Within DFT-PBEsol, Pt3ZnO6 (Cmmm, orthorhombic) (remark: without LO-TO splitting) is found to have a highest-frequency Γ mode without LO–TO splitting of 732 cm⁻¹. Within r²SCAN+rVV10, Cr3Te4 (C2/m) (remark: without LO-TO splitting) is found to have a highest-frequency Γ mode without LO–TO splitting of 233 cm⁻¹.